Computed values

1. La2ZrN2Se2 (space group I4/mmm): PET-OMat-S+D3(BJ) (machine-learned potential) conventional cell volume 277.2 Å³, number of formula units Z 2